First-principles data

Within r2SCAN+rVV10, orthorhombic boron oxyfluoride (Pmc2₁, no. 26) is found to have a density ρ of 2.48 g/cm^3, a decomposition energy (negative if stable) of 36 meV atom⁻¹ and an energy of cohesion of 6.08 eV/atom.
trigonal SnSi₃ (P3m1, no. 156) ((0001) biaxial strain, ε = -0.8%) was studied in GFN1-xTB (tight binding), where its strain energy equals 1.424 meV atom⁻¹ and its average in-plane stress (tensile positive) equals -1.187 GPa.